Calculated properties

1. CsRbHfCl6 in F-43m: DFT-PBEsol aggregate shear-wave velocity VS 1.289 km s⁻¹, elastic Debye temperature θD 137.8 K
2. Cs2Ca2H2Cl3F in Cmme: DFT-PBEsol aggregate shear-wave velocity VS 2.352 km s⁻¹, elastic Debye temperature θD 266.1 K
3. NbMo₂C₃ in P6̄2c, no. 190: DFT (r2SCAN) aggregate shear-wave velocity VS 4.872 km s⁻¹, elastic Debye temperature θD 730.3 K
4. YSc3Pt4Sb4 in P-43m: DFT (LDA) aggregate shear-wave velocity VS 2.466 km s⁻¹, elastic Debye temperature θD 297.6 K
5. FeCoB₂ in P1, no. 1: PET-OMat-S (machine-learned potential) aggregate shear-wave velocity VS 4.262 km s⁻¹, elastic Debye temperature θD 712.6 K
6. NbRu₅ in Cmmm, no. 65: hybrid DFT (HSE06) aggregate shear-wave velocity VS 3.571 km s⁻¹, elastic Debye temperature θD 492.1 K
7. ordered BeCdS₀.₅Te₁.₅ in Pmm2, no. 25: BLYP+D4 aggregate shear-wave velocity VS 1.883 km s⁻¹, elastic Debye temperature θD 213.4 K
8. BaRhBiO₆ in P3̄1m, no. 162: MACE-MPA-0 (machine-learned potential) aggregate shear-wave velocity VS 1.940 km s⁻¹, elastic Debye temperature θD 252.2 K
9. Ta4TiNb4 in Fmmm: PET-MAD-S 1.6 (machine-learned potential) aggregate shear-wave velocity VS 1.252 km s⁻¹, elastic Debye temperature θD 161.3 K
10. Cu₂CdGeTeSSe₂ in Cm, no. 8: DFT-PBEsol aggregate shear-wave velocity VS 2.072 km s⁻¹, elastic Debye temperature θD 243.5 K
11. ordered AlP₀.₂₅As₀.₂₅Sb₀.₅ in I4̄, no. 82: DFT-PBEsol aggregate shear-wave velocity VS 3.036 km s⁻¹, elastic Debye temperature θD 343.8 K
12. BGaAlP3 in P3m1: DFT-PBEsol aggregate shear-wave velocity VS 4.314 km s⁻¹, elastic Debye temperature θD 551.4 K